DFT results

Task: estimate the r2SCAN result for MnPd2Au2 (space group C2/m, #12).
Answer: plasma frequency ωp 3.90 eV, root-mean-square Fermi velocity 5.38 ×10⁵ m/s, interconnect figure of merit ρλ 18.5 ×10⁻¹⁶ Ω m², ħω_p,min 3.45 eV, maximum Drude plasma frequency 4.16 eV and electrical resistivity times electron mean free path (ρ·λ) for transport along the best axis 16.8 ×10⁻¹⁶ Ω m²

Q: What does r2SCAN give for Mg8Ga2Si (space group C2/m)?
A: The plasma frequency ωp is 5.13 eV, the root-mean-square Fermi velocity is 8.66 ×10⁵ m/s, the interconnect figure of merit ρλ is 17.1 ×10⁻¹⁶ Ω m², the ħω_p,min is 4.76 eV, the maximum Drude plasma frequency is 5.59 eV and the electrical resistivity times electron mean free path (ρ·λ) for transport along the best axis is 14.6 ×10⁻¹⁶ Ω m².

Q: What does r2SCAN give for NaPuBe2H8 (space group P-3, #147)?
A: The plasma frequency ωp is 0.28 eV, the root-mean-square Fermi velocity is 1.28 ×10⁵ m/s, the ħω_p,min is 0.10 eV, the maximum Drude plasma frequency is 0.34 eV, the electrical resistivity times electron mean free path (ρ·λ) for transport along the best axis is 775 ×10⁻¹⁶ Ω m² and the charge-current spin polarization Pj is 100 %.

Task: estimate the r2SCAN result for YSn3S6 (space group P21/m, #11).
Answer: plasma frequency ωp 1.35 eV, root-mean-square Fermi velocity 2.41 ×10⁵ m/s, interconnect figure of merit ρλ 69.4 ×10⁻¹⁶ Ω m², ħω_p,min 0.69 eV, maximum Drude plasma frequency 1.96 eV and electrical resistivity times electron mean free path (ρ·λ) for transport along the best axis 33.7 ×10⁻¹⁶ Ω m²

Q: What does r2SCAN+rVV10 give for FrCuAm2S4 (space group Cmcm, #63)?
A: The plasma frequency ωp is 1.33 eV, the root-mean-square Fermi velocity is 1.65 ×10⁵ m/s, the interconnect figure of merit ρλ is 49.8 ×10⁻¹⁶ Ω m², the ħω_p,min is 0.88 eV, the maximum Drude plasma frequency is 1.60 eV and the electrical resistivity times electron mean free path (ρ·λ) for transport along the best axis is 36.4 ×10⁻¹⁶ Ω m².